| Compound | Space group | Functional | Effective mass of electrons in the (001) plane [mₑ] | Effective mass of electrons along the crystallographic c axis [mₑ] |
|---|---|---|---|---|
| RbLiVCl₆ | P312 | r2SCAN+U+rVV10 | 16 | 20 |